Computed values

- InGa$_{3}$As$_{4}$ [Amm2]: WC unit cell volume (16 atoms) 410.2 Å³
- KSmPdO$_{3}$ [C2/m]: DFT (PBE) cell volume (Z = 4) 380.2 Å³